Mg2ZnIn [Cmmm] / r2SCAN (remark: doubtful) / electronic DOS in a window of about ±0.2 eV centered on the Fermi energy 0.307 states/eV per atom